Computed values

r2SCAN+rVV10 predicts that cubic PdCu3(100) on a bixbyite-type Pr2O3(100) substrate (remark: this method failed a lab check: work of separation) has a work of separation of 1.10 J/m².

HSE06 + spin-orbit coupling gives negative charge carriers (e⁻) in Ca2 Ge3 O8 (C2/m) a Seebeck coefficient at 300 K (doping 1e+18 per cm³) of -373 μV/K, a Seebeck coefficient at 300 K (doping 1e+19 per cm³) of -185 μV/K and a Seebeck coefficient at 300 K (doping 1e+20 per cm³) of -55 μV/K.

r²SCAN gives F1 O4 P1 Zr1 (C2/c) (temp. 600 K) a frequency below which heat is carried in 100 nm grains (50%) of 69 cm-1 and a frequency below which heat is carried in 100 nm grains (90%) of 340 cm-1.

r²SCAN predicts that Mg3OsO6 (R-3) has a formation energy of -2.21 eV per atom.